Computed values

Task: estimate the r2SCAN+rVV10 with HSE06 band edges result for a SnS/MoTe2 heterobilayer.
Answer: electron barrier from the lower sheet into the upper 0.741 eV

Task: estimate the r2SCAN+rVV10 with HSE06 band edges result for SnO on MoSi2N4.
Answer: electron barrier from the lower sheet into the upper 1.48 eV

Task: estimate the r2SCAN+rVV10 with HSE06 band edges result for a Mg(OH)2/MoSeTe heterobilayer.
Answer: electron barrier from the lower sheet into the upper 2.36 eV

Task: estimate the r2SCAN+rVV10 with HSE06 band edges result for a PbO/WSe2 heterobilayer.
Answer: electron barrier from the lower sheet into the upper 1.62 eV

Q: What does r2SCAN+rVV10 with HSE06 band edges give for PtS2 on MoSSe?
A: The electron barrier from the lower sheet into the upper is -0.557 eV.

Task: estimate the r2SCAN+rVV10 with HSE06 band edges result for a HfSe2/HfS2 heterobilayer.
Answer: electron barrier from the lower sheet into the upper 0.122 eV

Q: What does r2SCAN+rVV10 with HSE06 band edges give for GeS on PtSSe?
A: The electron barrier from the lower sheet into the upper is 0.712 eV.

Task: estimate the r2SCAN+rVV10 with HSE06 band edges result for HfSeS on MoSe2.
Answer: electron barrier from the lower sheet into the upper -0.886 eV